DFT results

| Crystal | Symmetry | System | Theory | Upper cut-off frequency enclosing 50% of the integrated spectral thermal conductivity κ(ω) [1/cm] | Upper cut-off frequency enclosing 90% of the integrated spectral thermal conductivity κ(ω) [1/cm] |
|---|---|---|---|---|---|
| CaSi2O5 | P-1 | at 600 K | r2SCAN meta-GGA | 97 | 415 |
| TiTa3O6 | R-3 | at 600 K | r2SCAN+U | 50 | 100 |